Compound, Space group, Functional, Remark, Result
Al3Ge, Pm-3m, r2SCAN, -, unit cell volume 66.16 Å³; number of atoms in the cell 4
VReOsGe, F-43m, r2SCAN, -, unit cell volume (16 atoms) 220.0 Å³
Zr4Ni3As8, P-4m2, PBE, -, unit cell volume (Z = 1) 259.1 Å³; volume per atom 17.27 Å³
CoAlCrBSe6, No. 162, r2SCAN+rVV10, -, unit cell volume (20 atoms) 370.6 Å³
ZrMnPt6, No. 225, r2SCAN, -, unit cell volume 502.1 Å³; number of formula units Z 4
MgInGaS4, No. 82, r2SCAN, -, unit cell volume (Z = 2) 330.5 Å³; volume per atom 23.61 Å³
Sr3La3Ge4, No. 38, r2SCAN, -, unit cell volume 606.2 Å³; number of atoms in the cell 20; volume per atom 30.31 Å³
KNaAg2Se2, P-3m1, WC, -, unit cell volume 142.8 Å³; number of formula units Z 1; volume per atom 23.80 Å³
Nb2TiVO8, No. 47, PBEsol, -, unit cell volume 131.3 Å³; number of formula units Z 1; volume per atom 10.94 Å³
Ca2Pd2CuGe3, No. 6, PBEsol, -, unit cell volume (8 atoms) 150.8 Å³
VPdSi, No. 62, MACE-MPA-0 (machine-learned potential), -, unit cell volume (Z = 4) 165.4 Å³
MgHg4Se3STe, No. 20, SevenNet-0+D3(BJ) (machine-learned potential), -, unit cell volume 1159 Å³; number of atoms in the cell 40
Sm4GaSbS9, No. 41, r2SCAN0, -, unit cell volume 2747 Å³; number of atoms in the cell 120; volume per atom 22.89 Å³
AgZnP, No. 216, r2SCAN, -, unit cell volume 211.9 Å³; number of atoms in the cell 12
WMoO4, No. 2, r2SCAN+rVV10, -, unit cell volume 132.2 Å³; number of formula units Z 2; volume per atom 11.02 Å³
Nb3Mo13, R-3m, r2SCAN, -, unit cell volume (hexagonal axes) 768.5 Å³; number of formula units Z 3
GeAs2, Pbam, r2SCAN, -, unit cell volume (Z = 8) 608.4 Å³; volume per atom 25.35 Å³
SrRuPb2O6, No. 14, SevenNet-l3i5 (machine-learned potential), -, unit cell volume (20 atoms) 308.2 Å³
Pt5ZnAl2, No. 65, r2SCAN, -, unit cell volume (Z = 2) 231.7 Å³
La2Th2TiN5, No. 71, PBEsol, -, unit cell volume (20 atoms) 321.2 Å³
SAt, P-1, BEEF-vdW, doubtful: it relaxed to a cell whose proportions differ from the given one's by over 8%, unit cell volume (Z = 2) 177.1 Å³
GaSe2, No. 1, PET-OMAD-S (machine-learned potential), -, unit cell volume 144.3 Å³; number of atoms in the cell 6
Ca3Al2P4, No. 15, r2SCAN, -, unit cell volume 799.6 Å³; number of formula units Z 4
In4Al2N3As3, No. 156, r2SCAN, -, unit cell volume (12 atoms) 235.9 Å³